First-principles data

At the r²SCAN level, CsISO2 [#8] shows a volume of 27.7 Å³/atom.

At the HSE06 level, RuCa2F8 [#12] shows an electronic permittivity of 2.36, a refractive index of 1.54, a birefringence of 0.055, a reflectance below the gap of 0.045 and an electronic polarisability of 11.0 Å³ per formula unit.

At the r²SCAN+D3 level, alpha-Zr [#194] shows an isotropic shear modulus of 41.3 GPa, an isotropic Young's modulus of 108 GPa, an isotropic Poisson's ratio of 0.314, an elastic constant C11 of 157 GPa, an elastic constant C12 of 64.5 GPa and an elastic constant C13 of 65.1 GPa. As measured, Zr (P63/mmc) has a shear modulus of 36 GPa (hcp, polycrystal, commercially pure grade 702, may contain Hf), a Young's modulus of 95 GPa (293 K), a Poisson's ratio of 0.33 (α, hcp, polycrystal), a C11 of 143.5 GPa (α, single crystal), a C12 of 74 GPa (single crystal) and a C13 of 65.3 GPa (single crystal, 298 K).

At the DD-RSH-CAM level, Br replacing Se (Br_Se) in Ga2SbSe4 [#126] shows a transition level above valence band (+1/-3) of 1.94 eV and a transition level below conduction band (+1/-3) of 0.76 eV.

At the r²SCAN+U level, Co2K5O6 [#15] shows a volume of 18.4 Å³/atom.

According to r²SCAN, Mg3SrSi2 [#12] has a shear modulus of 35.0 GPa, a Young's modulus of 85.3 GPa, a Poisson ratio of 0.22, a density of 2.63 g/cm³, a hydrostatic bulk modulus of 50.8 GPa and a universal anisotropy index of 0.23.

At the r²SCAN+U and HSE06 level, WVMg2O6 [#1] (remark: signs depend on the cell's orientation) shows a piezoelectric strain coefficient (d11) of -0.3 pC/N, a piezoelectric strain coefficient (d12) of -0.9 pC/N, a piezoelectric strain coefficient (d13) of 0.8 pC/N, a piezoelectric strain coefficient (d14) of -2.9 pC/N, a piezoelectric strain coefficient (d15) of -2.2 pC/N and a piezoelectric strain coefficient (d16) of 0.9 pC/N.

According to r²SCAN+rVV10 with HSE06 band edges, MgAl2C2(0001) with a ZnAl2O4(111) overlayer has a valence offset (film less substrate) of -3.11 eV and a conduction offset (film less substrate) of 0.399 eV.

At the r²SCAN+rVV10 level, Se replacing O (Se_O) in IrCs2OCl5 [#63] (1-in-4 replacement) shows a net spin moment of the cell of 8 μB and a largest spin moment on one atom of 0.846 μB.

At the r²SCAN + SOC level, InBa2O3F [#129] shows a valence spin splitting of 0.00 meV, a valence spin splitting coefficient α of 0.00 eV Å, a conduction spin splitting of 0.00 meV and a conduction spin splitting coefficient α of 0.00 eV Å.

According to r²SCAN, CoTmSi [#62] has an elastic constant (C11) of 228 GPa, an elastic constant (C12) of 47.3 GPa, an elastic constant (C13) of 83.0 GPa, an elastic constant (C22) of 226 GPa, an elastic constant (C23) of 85.6 GPa and an elastic constant (C33) of 144 GPa.

According to PBEsol, GaInAg2Te4 [#82] (under an applied pressure of 4 GPa) has a volume of 29.2 Å³/atom.

At the r²SCAN level, CsB7O12H2 [#15] shows a quadrupole coupling size (H) of 0.242 MHz and a highest NQR line (H) of 0.185 MHz.

At the HSE06 level, UTlK2Cl8 [#10] shows a calculated least direct gap of 1.29 eV.

At the r²SCAN level, Ni15Cu4Zn [P4/mmm] shows a field gradient Vzz (Zn) of -0.12 ×10²¹ V/m², a field gradient's asymmetry (Zn) of 0.00, a quadrupole coupling size (Zn) of 0.365 MHz and a highest NQR line (Zn) of 0.110 MHz.

According to r²SCAN+D3(BJ), a nanosheet of Al2Te5 [#12] (1 ML) has a cleavage energy of 0.28 J/m2.

At the r²SCAN+U level, NbUBa2O6 [#12] shows a nearest neighbours (Nb–O) of 2.05 Å, a nearest neighbours (U–O) of 2.24 Å and a nearest neighbours (Ba–O) of 2.82 Å.

At the r²SCAN level, MgIn6Sn5 [Cmmm] shows a permittivity at 633 nm (ε1) of -42 and a permittivity at 633 nm (ε2) of 21.

According to r²SCAN, AuNiAs2 [#164] has an elastic constant (C11) of 162 GPa, an elastic constant (C12) of 120 GPa, an elastic constant (C13) of 82.4 GPa, an elastic constant (C33) of 207 GPa, an elastic constant (C44) of 2.4 GPa and an elastic constant (C14) of 4.4 GPa.

According to r²SCAN, Ga3In2Mg8 [#65] has a plasma frequency of 4.72 eV, a rms Fermi velocity of 7.10 ×10⁵ m/s, a resistivity times mean free path of 16.7 ×10⁻¹⁶ Ω m², a lowest plasma frequency of 4.46 eV, a highest plasma frequency of 4.93 eV and a resistivity times mean free path along best axis of 15.3 ×10⁻¹⁶ Ω m².

According to r²SCAN+rVV10, I-42d ZnGeAs2(110) on Fd-3m Ge(110) has a work of separation of 2.08 J/m², a shortest distance across of 2.39 Å and an interface dipole of -0.04 eV.

According to r²SCAN, MoPaCsO6 [#74] has a nearest neighbours (Mo–O) of 1.90 Å, a nearest neighbours (Pa–O) of 2.15 Å and a nearest neighbours (Cs–O) of 3.37 Å.

According to r²SCAN, Rh7Ca3B2 [#166] has a calculated band gap of 0.00 eV.

At the CAM-B3LYP level, Ca4SeTe3 [#65] shows a lowest optical phonon at the zone centre (negative if imaginary) of 65.60 cm⁻¹.

According to r²SCAN, Co and Ni on each other's sites in CoNi3Si8 [Pm-3m] (charge: 0) has an energy to exchange two nearby atoms of 0.07 eV.

At the r²SCAN level, In4PdMg [#140] shows an elastic constant (C11) of 92.9 GPa, an elastic constant (C12) of 44.9 GPa, an elastic constant (C13) of 48.9 GPa, an elastic constant (C33) of 108 GPa, an elastic constant (C44) of 20.0 GPa and an elastic constant (C66) of 26.8 GPa.

At the r²SCAN level, SrPdPtAl5 [Imm2] shows a volume of 18.9 Å³/atom.

At the r²SCAN level, Pd3NiTi2ZrAs4 [#6] shows a field gradient Vzz (Zr) of -4.74 ×10²¹ V/m², a field gradient's asymmetry (Zr) of 0.88, a quadrupole coupling size (Zr) of 20.2 MHz, a highest NQR line (Zr) of 5.43 MHz, a field gradient Vzz (Ni) of 0.82 ×10²¹ V/m² and a field gradient's asymmetry (Ni) of 0.80.

According to WC, BaPtP [P-6m2] has a volume of 23.8 Å³/atom.

According to r²SCAN, TlLiCs2F6 [#225] has an electrons per atom (filled shells, F 2p) of 5.7 and a band centre from the valence band top (filled shells, F 2p) of -0.87 eV.

According to r²SCAN, Ac3PaP2N8 [P-3m1] has a mean Bader basin volume (Ac) of 22.0 Å³, a mean Bader basin volume (Pa) of 15.3 Å³, a mean Bader basin volume (P) of 3.7 Å³ and a mean Bader basin volume (N) of 15.1 Å³.

At the r²SCAN+rVV10 level, C16H10ClN3O2Zn [#11] shows a field gradient Vzz (Zn) of -3.10 ×10²¹ V/m², a field gradient's asymmetry (Zn) of 0.82, a quadrupole coupling size (Zn) of 9.15 MHz, a highest NQR line (Zn) of 2.49 MHz, a field gradient Vzz (O) of -10.5 ×10²¹ V/m² and a field gradient's asymmetry (O) of 0.72.